r²SCAN run on MoRhV2O8 (space group C2/m) (remark: another spin order may be lower) finished: total magnetic moment = 3.0 μB per formula unit
r2SCAN+rVV10 run on ThICl3 (space group I212121) finished: magnetic moment = 0.00 μB per formula unit